DFT results

Within r2SCANh, MgV2O5 (space group Cmcm) is found to have a cell volume V (32 atoms) of 400.3 Å³ and a volume per atom of 12.51 Å³.
SrPbTa2O7 (space group C2) was studied in PBEsol, where its cell volume equals 393.2 Å³, its number of formula units Z equals 2 and its volume per atom equals 17.87 Å³.
double perovskite Ba2MgWO6 (space group Fm-3m) was studied in r2SCAN+U, where its volume of the unit cell (Z = 4) equals 534.4 Å³.
Within PET-MAD-S 1.6 (machine-learned potential), RbSe (space group Immm) is found to have a unit cell volume of 339.3 Å³, a number of atoms in the cell of 8 and a volume per atom of 42.41 Å³.
CuInW2O8 (space group P2) was studied in PBE+U, where its conventional cell volume equals 147.1 Å³ and its number of formula units Z equals 1.
Within HSE06, CaGaN (space group P42/mmc) is found to have a unit cell volume (6 atoms) of 102.0 Å³.
YIrZn (space group Cmcm) was studied in PET-OMAD-S (machine-learned potential), where its cell volume V (Z = 4) equals 220.7 Å³.
Within HSE06, Hf2Pt3Al (space group R-3m) is found to have a unit cell volume (hexagonal axes, 18 atoms) of 302.2 Å³.
Within r2SCAN, Hf2O (space group Pnnm) is found to have a unit cell volume (Z = 2) of 91.44 Å³.
33R-SiC (space group R3m) was studied in PET-OMAD-S (machine-learned potential), where its volume of the conventional unit cell (hexagonal axes) equals 683.1 Å³ and its number of formula units Z equals 33.
Within PET-MAD-S 1.6 (machine-learned potential), Cu2SnS3 (space group Cc) is found to have a cell volume (Z = 4) of 479.5 Å³.
BaCu2TiO3Se (space group P1) was studied in PBEsol, where its cell volume V (8 atoms) equals 132.8 Å³ and its volume per atom equals 16.60 Å³.
Within r2SCAN, LuSc3Ni2Ga2 (space group I4mm) is found to have a volume of the conventional unit cell (16 atoms) of 284.1 Å³.
Within HSE06, NiAg2Zn3 (space group P4/mmm) is found to have a unit cell volume (6 atoms) of 88.03 Å³.
L12 Pt3Zn (space group Pm-3m) was studied in PET-OMat-S (machine-learned potential), where its cell volume equals 60.59 Å³ and its number of atoms in the cell equals 4.
Cs2AgCoCl6 (space group P-3m1) was studied in HSE06, where its unit cell volume (Z = 1) equals 306.8 Å³.